crystal, space group, theory, result
ThTe2I2, C2/m, rev-vdW-DF2, unit cell volume 790.2 Å³; number of atoms in the cell 20
tetragonal LaPdGa3, "I4mm, no. 107", r2SCAN, volume of the unit cell 200.3 Å³; number of formula units Z 2; volume per atom 20.03 Å³
A15 Mo3Al, Pm-3n, mBEEF, unit cell volume 118.9 Å³; number of formula units Z 2
monoclinic C8H4Br2O2, "C2/c, no. 15", LDA, unit cell volume (64 atoms) 738.5 Å³
tetragonal ordered ZrPdCuGa0.5Al0.25In0.25, "I-42m, no. 121", r2SCAN, volume of the unit cell 514.9 Å³; number of atoms in the cell 32
tetragonal LuAu2Si2, "I4/mmm, no. 139", PBEsol, cell volume (Z = 2) 176.7 Å³
tetragonal ThRh2B2, "I4/mmm, no. 139", PBEsol, unit cell volume (Z = 2) 141.9 Å³; volume per atom 14.19 Å³
rhombohedral WSTe, "R3m, no. 160", PBE+D3(BJ), "conventional cell volume (hexagonal axes, Z = 3) 185.1 Å³"
RuTe2, Pa-3, PBEsol, cell volume 262.1 Å³; number of atoms in the cell 12
tetragonal RuRhGa2, "P4/mmm, no. 123", PET-OMat-S (machine-learned potential), conventional cell volume (Z = 1) 55.62 Å³
monoclinic LiCo2Ru2P12, "C2/m, no. 12", r2SCAN, unit-cell volume 491.0 Å³; number of atoms in the cell 34; volume per atom 14.44 Å³
monoclinic Al4Se3O2, "C2/m, no. 12", r2SCAN, cell volume 294.0 Å³; number of formula units Z 2
tetragonal Ta4Nb4Ni3Pd, "I4mm, no. 107", PBEsol, conventional cell volume (Z = 2) 373.1 Å³
monoclinic MgSnGe2O4, "Cm, no. 8", rev-vdW-DF2, unit cell volume 222.6 Å³; number of formula units Z 2
tetragonal IrCoSi2, "P4/mmm, no. 123", PBE, unit cell volume 48.28 Å³; number of atoms in the cell 4
cubic CeOSe, "F-43m, no. 216", MACE-MPA-0 (machine-learned potential), unit cell volume (12 atoms) 257.5 Å³
monoclinic Sb3Al2GaP2As4, "Cm, no. 8", rev-vdW-DF2, unit-cell volume (24 atoms) 584.3 Å³
triclinic Sc2S5O13, "P-1, no. 2", r2SCAN+rVV10, unit-cell volume (Z = 2) 514.0 Å³; volume per atom 12.85 Å³
cubic NpPtSb, "F-43m, no. 216", r2SCAN+rVV10, unit cell volume 295.0 Å³; number of formula units Z 4
cubic VAg3, "Pm-3m, no. 221", MACE-MPA-0 (machine-learned potential), conventional cell volume (Z = 1) 70.68 Å³
tetragonal Ba2HfO4, "I4/mmm, no. 139", BLYP, unit-cell volume (Z = 2) 247.8 Å³
tetragonal Mn2Rh4AlSi, "I4_1/amd, no. 141", r2SCAN, cell volume V (Z = 4) 426.2 Å³
tetragonal PbPdF4, "I4/mcm, no. 140", PBE0, volume of the conventional unit cell 381.8 Å³; number of formula units Z 4
cubic magnesium dinitrate (Mg(NO3)2), "Pa-3, no. 205", r2SCAN, unit cell volume (Z = 4) 430.6 Å³